Computed values

Crystal  Symmetry  Method  Result
ZnCdGe2P2As2  C2, No. 5  HSE  conventional cell volume 361.5 Å³; number of formula units Z 2; volume per atom 22.59 Å³
PbSO3  P21/m, No. 11  SevenNet-l3i5 (machine-learned potential)  conventional cell volume 155.7 Å³; number of atoms in the cell 10